compound & space group & functional & remark & result \\
\hline
GeSi3O8 & P-4 & rigid-ion Morse (force field) & doubtful & unit cell volume 215.1 Å³; number of formula units Z 1 \\
Sr$_2$CoO$_2$(CO$_3$) & Ima2 & DFT-r2SCAN & - & cell volume (36 atoms) 461.9 Å³; volume per atom 12.83 Å³ \\
Ti$_2$Zr$_2$N & P4/mmm & optPBE-vdW & - & unit-cell volume (Z = 1) 82.85 Å³ \\
Sc$_3$AuGa$_2$ & P4/mmm & DFT-r2SCAN & - & cell volume V (Z = 1) 114.0 Å³; volume per atom 18.99 Å³ \\
NaAgMgTe$_2$ & Pmc2$_1$ & r2SCAN+rVV10 & - & unit cell volume (10 atoms) 285.6 Å³ \\
IrPtSi & F-43m & DFT-PBEsol & - & unit cell volume 177.7 Å³; number of formula units Z 4 \\
Nb$_2$Co$_3$Al & Cmmm & DFT-r2SCAN & - & cell volume V 157.3 Å³; number of atoms in the cell 12; volume per atom 13.11 Å³ \\
SnSi$_5$ & P3m1 & MACE-MPA-0 (machine-learned potential) & - & cell volume (Z = 1) 137.0 Å³; volume per atom 22.83 Å³ \\
Mg$_2$Ga & P-62c & DFT-r2SCAN & - & unit cell volume 354.4 Å³; number of atoms in the cell 18 \\
antifluorite Li2S & Fm-3m & PET-OMat-S (machine-learned potential) & - & cell volume V (12 atoms) 184.9 Å³; volume per atom 15.41 Å³ \\
Ca4YSe5 & I4/mmm & DFT-r2SCAN & - & volume of the conventional unit cell 509.6 Å³; number of formula units Z 2; volume per atom 25.48 Å³ \\
Mn$_2$GeRuO$_6$ & R3 & PBE+U & - & volume of the conventional unit cell (hexagonal axes) 336.0 Å³; number of formula units Z 3 \\